Computed values

formula & symmetry & method & quadrupole coupling size (Ta) [MHz] & highest NQR line (Ta) [MHz] & field gradient Vzz (As) [×10²¹ V/m²] & field gradient's asymmetry (As) & quadrupole coupling size (As) [MHz] & highest NQR line (As) [MHz] \\
\hline
rhombohedral TaCaAs$_{2}$ & #166 & r²SCAN & 1129 & 242 & -4.22 & 0.00 & 31.7 & 15.9 \\